DFT results

[r2SCAN+U] orthorhombic ZnCoO2 (Pmn2_1): net magnetic moment = 0.00 μB per formula unit
[r2SCAN+U] SrZnFe(PO4)2 (P-1): net magnetic moment = 0.00 μB per formula unit
[PBE] monoclinic cesium tetraiodomercurate(II) (Cs2HgI4) (P2_1/m): net magnetic moment = 0.00 μB per formula unit
[r²SCAN] CeCo9Si4 (I4/mcm): net magnetic moment = 10.95 μB per formula unit